First-principles data

Compound  Symmetry  Theory  m_e* in the ab plane [m0]  Electron effective mass along the c axis [m0]
Cs₄IrO₅  I4, no. 79  r²SCAN  5.7  3.1